At the r2SCAN+rVV10 level, amorphous Ge46S54 (remark: a learned potential made the glass) shows a ρ of 3.470 g/cm^3, a modulus of elasticity in tension of 31.266 GPa, a mean coordination number of 2.880, a mean bond distance of 2.318 Å and an E_form of -0.200 eV per atom.